DFT results

compound, space group, functional, result
Be2Hg5Te7, R3m, PET-OMat-S (machine-learned potential), cell volume V (hexagonal axes) 1376 Å³; number of formula units Z 3
orthorhombic HfV2C2, "Immm, no. 71", r2SCAN+SOC, unit cell volume (10 atoms) 120.2 Å³
In3GaAsSb3, R3m, HISS, unit cell volume (hexagonal axes) 747.9 Å³; number of formula units Z 3
monoclinic LaSc2, "C2/m, no. 12", DFT (r2SCAN), cell volume V 348.1 Å³; number of atoms in the cell 12
rhombohedral In3B2P2As3, "R3m, no. 160", MACE-MPA-0 (machine-learned potential), volume of the conventional unit cell (hexagonal axes) 659.3 Å³; number of formula units Z 3; volume per atom 21.98 Å³
nickel, -, CHGNet 0.3.0 (machine-learned potential), unit cell volume (4 atoms) 43.00 Å³
K2AgSb, Cmcm, vdW-DF3-opt1, cell volume V 520.9 Å³; number of formula units Z 4; volume per atom 32.55 Å³
orthorhombic NaAgSc2TeSe3, "Pmmm, no. 47", DFT (r2SCAN), unit cell volume (8 atoms) 181.9 Å³
gallium(III) antimonide, -, DFT (PBE), unit cell volume 244.3 Å³; number of atoms in the cell 8; volume per atom 30.54 Å³
trigonal Ge2Si, "P-3m1, no. 164", PET-OMAD-S (machine-learned potential), cell volume V 130.2 Å³; number of atoms in the cell 6
hexagonal RbTe, "P-62m, no. 189", CHGNet 0.3.0 (machine-learned potential), unit cell volume 592.8 Å³; number of atoms in the cell 12
tetragonal CaLa2Hg3, "P4/mmm, no. 123", DFT (PBEsol), volume of the conventional unit cell 165.3 Å³; number of formula units Z 1; volume per atom 27.55 Å³
triclinic Zn2Be8PoTe9, "P1, no. 1", r2SCAN+rVV10, conventional cell volume 474.4 Å³; number of atoms in the cell 20
hexagonal Hf4Zr3Al, "P-6m2, no. 187", SevenNet-0 (machine-learned potential), cell volume (8 atoms) 175.8 Å³
orthorhombic ordered Hf0.25Zr1.75Au2In, "Amm2, no. 38", MACE-MPA-0 (machine-learned potential), volume of the unit cell 832.1 Å³; number of atoms in the cell 40
rhombohedral CaYB2O6, "R-3, no. 148", DFT (r2SCAN), unit cell volume (hexagonal axes) 368.5 Å³; number of formula units Z 3; volume per atom 12.28 Å³